Calculated properties

r²SCAN run on HfMn [Pm-3m] finished: ε2^inter(0.5 eV) = 25, ε2^inter(0.75 eV) = 14, ε2^inter(1 eV) = 13, ε2^inter(1.25 eV) = 12, ε2^inter(1.5 eV) = 8.1, ε2^inter(2 eV) = 6.1
r²SCAN run on Zr4NbTe4 [I4/m] finished: ε2^inter(3 eV) = 9.1, ε2^inter(5 eV) = 8.6